First-principles data

r²SCAN+U run on NiCr2GeO6 (space group #146) finished: average vibrational frequency of the nickel atoms = 229 1/cm, average vibrational frequency of the chromium atoms = 326 1/cm, average vibrational frequency of the germanium atoms = 278 1/cm, average vibrational frequency of the oxygen atoms = 500 1/cm
DFT-r2SCAN run on Hf4Co7Ge6 (space group Im-3m) finished: average vibrational frequency of the hafnium atoms = 117 1/cm, average vibrational frequency of the cobalt atoms = 212 1/cm, average vibrational frequency of the germanium atoms = 208 1/cm